Simulation summary

At the rVV10 level, a nanosheet of orthorhombic titanium tin selenide TiSnSe4 [No. 31] (thickness 1 layer) shows a cleavage energy of 0.38 J/m2.

At the PBE+D3(BJ) level, a nanosheet of trigonal ZrSeTe [No. 156] (4-layer-thick film) shows a cleavage energy of 0.52 J/m2.